{"compound": "Ti4Ta2C3As3", "space_group": "C2/c, No. 15", "method": "r2SCAN meta-GGA", "V_zz at the Ta nucleus [×10²¹ V/m²]": 3.06, "EFG asymmetry parameter η at the Ta site": 0.20, "magnitude of the Ta quadrupole coupling constant [MHz]": 234, "maximum tantalum nuclear quadrupole resonance (NQR) frequency [MHz]": 50.0}
{"compound": "Ca2AgZn2P3", "space_group": "P6_3/mmc, No. 194", "method": "r2SCAN meta-GGA", "V_zz at the Ca nucleus [×10²¹ V/m²]": -0.08, "EFG asymmetry parameter η at the Ca site": 0.00, "magnitude of the Ca quadrupole coupling constant [MHz]": 0.076, "maximum calcium nuclear quadrupole resonance (NQR) frequency [MHz]": 0.016, "V_zz at the Ag nucleus [×10²¹ V/m²]": 25.3, "EFG asymmetry parameter η at the Ag site": 0.00}
{"compound": "Y2W2O7", "space_group": "C2/m, No. 12", "method": "r2SCAN+U", "ΔH_f [eV/atom]": -2.9}
{"compound": "K4Mn3Cl10", "space_group": "I4/mmm", "method": "r2SCAN+U+rVV10", "total magnetic moment per atom [μ_B/atom]": 0.0}
{"compound": "CsYZnBr6", "space_group": "P312", "method": "r2SCAN+rVV10 shifted to the HSE06 gap", "ordinary-ray index of refraction at a wavelength of 589 nm": 1.81, "refractive index at 589 nm for light polarized along c": 1.79}
{"compound": "CdSiS3", "space_group": "R-3, No. 148", "method": "rVV10", "lowest zone-center optical phonon frequency (negative if imaginary) [cm-1]": 48.53}
{"compound": "BaCa2(CO3)2F2", "space_group": "Cmcm, No. 63", "experiment": "density = 3.62 g/cm³ (podlesnoite)", "method": "r2SCAN meta-GGA", "mass per unit volume [g cm⁻³]": 3.63, "signed distance to the hull of all other phases (positive above) [meV atom⁻¹]": -1, "E_coh [eV/atom]": 5.94}
{"compound": "Na3Ba3AsSb2", "system": "(10-10) thin film, ~7 Å thick, indexed on the ordered crystal's axes, outermost Ba replaced by Sr", "method": "PBEsol+D3", "electron affinity (EA) [eV]": 2.5}
{"compound": "SrAg2SiS3Se", "space_group": "P1", "system": "on the lattice of BaAg2SiS3Se", "method": "HSE06 hybrid DFT", "remark": "doubtful", "calculated minimum vertical band gap [eV]": 2.604}
{"compound": "NaZrVO5", "space_group": "C2/c, No. 15", "method": "r2SCAN meta-GGA", "ΔE_hull [meV atom⁻¹]": 31, "E_coh [eV/atom]": 6.14, "mass per unit volume [g cm⁻³]": 3.65}
{"compound": "TiPdAl2", "space_group": "P4/mmm, No. 123", "method": "r2SCAN meta-GGA", "shear modulus of elasticity [GPa]": 71.4, "Young's modulus [GPa]": 183, "Poisson's ratio (μ)": 0.28, "mass per unit volume [g cm⁻³]": 5.71, "incompressibility K [GPa]": 142, "universal anisotropy index A^U": 1.4}
{"compound": "carbon diselenide", "space_group": "Pa-3, No. 205", "system": "pressurized to 6 GPa", "method": "r2SCAN+rVV10", "cell volume per atom [Å3/atom]": 22}
{"compound": "Zn3Mo2O9", "space_group": "P2_1/m, No. 11", "system": "point defect O_i", "method": "HSE06 hybrid DFT", "remark": "further charges may be stable", "trap level E_t − E_v (0/2−) [eV]": 2.34, "trap depth E_c − E_t (0/2−) [eV]": 2.15}
{"compound": "L12 ScIn3", "method": "the RPA on formation and cohesion (on r2SCAN's orbitals)", "cohesive energy in the random-phase approximation [eV/atom]": 3.17}
{"compound": "RbYZnBr6", "space_group": "P312, No. 149", "method": "r2SCAN+rVV10", "effective mass of electrons [m₀]": 0.74}
{"compound": "Bi25O38", "space_group": "P1, No. 1", "method": "r2SCAN meta-GGA", "total magnetic moment per atom [μ_B/atom]": 0.0}
{"compound": "a-TaO (atomic ratio Ta:O = 28.6:71.4)", "system": "point defect Sn_Ta, mean value for the sites sampled", "method": "HSE06 hybrid DFT", "remark": "this method missed its lab check; a learned potential made the glass", "vertical transition level (0 → -1) relative to the valence band maximum [eV]": 2.76, "vertical charge transition level below the CBM, charge 0 to -1 [eV]": 2.09, "vertical transition level (-2 → -1) relative to the valence band maximum [eV]": 2.89, "vertical charge transition level below the CBM, charge -2 to -1 [eV]": 2.02, "vertical transition level (-3 → -2) relative to the valence band maximum [eV]": 1.70, "vertical charge transition level below the CBM, charge -3 to -2 [eV]": 3.18}
{"compound": "Na7Al2Sb5", "space_group": "P2_1/m, No. 11", "method": "HSE06 hybrid DFT", "calculated E_g^dir [eV]": 0.92, "calculated E_g (with SOC) [eV]": 0.73, "calculated direct gap E_g,dir with spin-orbit coupling included [eV]": 0.92}
{"compound": "Y3NTe3", "space_group": "P2_1/c, No. 14", "method": "r2SCAN+rVV10", "ΔE_hull [meV atom⁻¹]": 0.0, "E_coh [eV/atom]": 5.41, "mass per unit volume [g cm⁻³]": 5.60, "spin-orbit-corrected formation energy per atom [eV/atom]": -1.783}
{"compound": "β-yttrium fluoride", "system": "electron transport", "method": "r2SCAN + spin-orbit coupling", "thermoelectric power at 900 K and a carrier density of 1e+18 cm⁻³ [uV/K]": -829, "thermoelectric power at 900 K and a carrier density of 1e+19 cm⁻³ [uV/K]": -630, "thermoelectric power at 900 K and a carrier density of 1e+20 cm⁻³ [uV/K]": -432, "thermoelectric power at 900 K and a carrier density of 1e+21 cm⁻³ [uV/K]": -235}
{"compound": "Cs4(O2)6Cl", "space_group": "Im-3", "method": "r2SCAN shifted to the HSE06 gap", "direct optical absorption coefficient α at λ = 589 nm [per μm]": 0.00, "ideal solar cell efficiency for a 0.5 μm thick absorber with direct absorption only [%]": 22.0}
{"compound": "Cd3S2Te", "space_group": "P6_3mc, No. 186", "method": "ωB97X", "calculated minimum vertical band gap [eV]": 4.947}
{"compound": "Cs2PbZn2Se4", "space_group": "C2/m, No. 12", "method": "DFT (PBEsol)", "transverse wave speed c_T in a polycrystalline solid [km s⁻¹]": 1.676, "Debye characteristic temperature from elastic data [K]": 179.0}
{"compound": "europium oxyiodide", "space_group": "P4/nmm, No. 129", "method": "r2SCAN+rVV10", "sliding energy barrier [meV/Å^2]": 5.16, "energy barrier for interlayer sliding at the more resistant gap if two exist [meV/Å^2]": 5.16}
{"compound": "(11-20) SrCaNi3 surface", "space_group": "P3m1, No. 156", "system": "4.0-Å-thick slab", "method": "r2SCAN meta-GGA", "DOS within ~0.2 eV of E_F [states/eV per atom]": 1.128}
{"compound": "vuagnatite (CaAlSiO4(OH))", "method": "r2SCAN meta-GGA", "density-of-states mass of conduction electrons [m₀]": 0.43, "effective conduction band density of states (300 K) [per cm³]": 7.2e+18, "energy distance from the lowest conduction band to the next [eV]": 1.41, "m_h [m₀]": 4.7, "hole DOS effective mass [m₀]": 6.8, "effective density of states in the valence band at room temperature [per cm³]": 4.4e+20}
{"compound": "alluaudite NaMnFe2(PO4)3", "method": "HSE06 hybrid DFT", "largest sphere-integrated Mn moment magnitude [μ_B]": 4.29, "largest sphere-integrated Fe moment magnitude [μ_B]": 4.00, "largest sphere-integrated O moment magnitude [μ_B]": 0.11}
{"compound": "amorphous As23Ga23Ge21Se33", "method": "r2SCAN+rVV10", "remark": "a learned potential made the glass", "mass density ρ_m [g cm⁻³]": 4.940, "Young's modulus [GPa]": 44.357, "mean coordination number ⟨r⟩": 3.327, "average bond length d_avg [Å]": 2.468, "formation energy relative to the pure elements [eV/atom]": -0.234}
{"compound": "Rh4AgIn5", "space_group": "P4/mmm, No. 123", "method": "r2SCAN meta-GGA", "electronic density of states at the Fermi level N(E_F) [per eV per atom]": 0.36}
{"compound": "Sr2La2CoFeO8", "space_group": "Pm", "method": "r2SCAN+U", "number of 3d electrons per iron atom in filled states": 5.7, "Fe 3d-band center vs. VBM (occupied states) [eV]": -6.29, "number of 2p electrons per oxygen atom in filled states": 5.1, "O 2p-band center vs. VBM (occupied states) [eV]": -2.83}
{"compound": "silver(I) thiocyanate", "space_group": "C2/c, No. 15", "method": "r2SCAN meta-GGA", "effective mass of electrons [m₀]": 1.30}
{"compound": "a-Ge–Sb–Se (9 at.% Ge, 16 at.% Sb and 75 at.% Se)", "method": "r2SCAN+rVV10", "remark": "a learned potential made the glass; this method failed its lab check; its conductivities tend to be low", "thermal conductivity (Allen-Feldman, 300 K) [W m⁻¹ K⁻¹]": 0.136, "thermal diffusivity α at room temperature [mm²/s]": 0.105}